Calculated properties

[r2SCAN] Pd₅Y₃Si in Imma: absorption of a small sphere in water (400 to 700 nm) = 20 μm²/μm³, absorption of a small sphere in water (700 to 1350 nm) = 6.5 μm²/μm³
[r2SCAN] SnZn₃Cu₁₂ in P4/mmm (remark: doubtful: it includes the strain energy of another functional's geometry): formation energy = -0.03 eV/atom